With r2SCAN shifted to the HSE06 gap, we obtain for MgRa₂PoO₆ [No. 225] an α_dir(589 nm) of 1.5 per μm and an ideal solar cell efficiency for a 0.5 μm thick absorber with direct absorption only of 17.6 %.
Calculations on Cr₂CoSe₄ [No. 227] with r2SCAN shifted to the HSE06 gap yield an α_dir(589 nm) of 39 per μm and an ideal solar cell efficiency for a 0.5 μm thick absorber with direct absorption only of 14.5 %.